Calculated properties

HSE gives the (010) surface of CuInSeS [Cc] (ending in CuS over In, from the bulk band edges) a surface ionization potential of 5.74 eV.

r²SCAN predicts that triclinic Bi₇Ta₃O₁₈ (bismuth tantalum oxide) [P1] has a Ps of 9.7 μC cm⁻², an upper limit of the energy barrier to polarisation reversal of 1.9 meV/atom, an upper bound on the polar well depth of 1.2 meV/atom, an upper limit on the intrinsic ferroelectric switching field Esw of 7.2 MV/cm and an E_nonpolar − E_polar of 1.2 meV/atom.

r²SCAN gives DyAl3(BO3)4 [R32] a distance between the nearest boron and oxygen atoms of 1.37 Å, a distance between the nearest aluminum and oxygen atoms of 1.86 Å and a distance between the nearest dysprosium and oxygen atoms of 2.32 Å.

r2SCAN, with a whole hole gives orthorhombic TiRuO₄ (titanium ruthenium oxide) [Cmmm] a X-ray absorption cross section at the first maximum of the oxygen K edge in the full-core-hole approximation of 0.614 Mb.

r²SCAN predicts that orthorhombic intermetallic LaMg₅Ir₂ [Immm] has a B0 of 68 GPa.

r²SCAN gives SrZrTiIr2 [I-4m2] a 11 component of the elastic stiffness tensor in Voigt notation of 146 GPa, a 12 component of the elastic stiffness tensor in Voigt notation of 124 GPa, a 13 component of the elastic stiffness tensor in Voigt notation of 94.2 GPa, a 33 component of the elastic stiffness tensor in Voigt notation of 172 GPa, a 44 component of the elastic stiffness tensor in Voigt notation of 31.1 GPa and a 66 component of the elastic stiffness tensor in Voigt notation of 46.1 GPa.

r²SCAN gives tetragonal intermetallic Au₄Al₃ [I4/mmm] a ħω_p,a of 5.2 eV and a Drude plasma energy ħω_p in the c direction of 4.0 eV.

r²SCAN predicts that monoclinic intermetallic Ni₄Cu₂Zn₃ [C2/m] has a formation energy from the elements of -0.10 eV per atom.

r²SCAN predicts that Fe5Si3 [P63/mcm] has an imaginary part of the dielectric function at 633 nm of 20.

GGA-PBEsol gives tetragonal Cs₂GaCl₅ (cesium gallium chloride) [I4mm] (on the lattice of Cs2InCl5) a wavenumber of the lowest-lying optical phonon at the Brillouin zone centre (negative if imaginary) of 23.90 cm-1, a ⟨ε∞⟩ of 2.584, a static refractive index n(0) averaged over directions of 1.607 and a ne − no of -0.041.

r2SCAN+rVV10 gives rhombohedral TlInSn₂Br₆ (thallium indium tin bromide) [R3] a distance between the nearest tin and bromine atoms of 2.77 Å, a distance between the nearest indium and bromine atoms of 3.23 Å and a distance between the nearest thallium and bromine atoms of 3.33 Å.

r²SCAN gives tetragonal intermetallic U₂Ni₂Sn [P4/mbm] a Vzz at the Ni nucleus of 6.06 ×10²¹ V/m², an asymmetry parameter of the electric field gradient at Ni of 0.09, a Ni NQCC (absolute value) of 23.7 MHz, a Ni NQR frequency ν_NQR (highest line) of 11.9 MHz, a Vzz at the Sn nucleus of 4.63 ×10²¹ V/m² and an asymmetry parameter of the electric field gradient at Sn of 0.00.